| formula | symmetry | system | functional | remark | heat of solution ΔH_sol from the pure element [eV] | dissolution enthalpy under solute-saturated conditions [eV] | solute misfit volume [Å³ per solute atom] | strongest solute–vacancy binding energy among neighboring sites [eV] |
|---|---|---|---|---|---|---|---|---|
| Al | Fm-3m | dilute Sb solute | DFT (r2SCAN) | it replaces Al | 1.33 | 1.87 | 12.1 | 0.37 |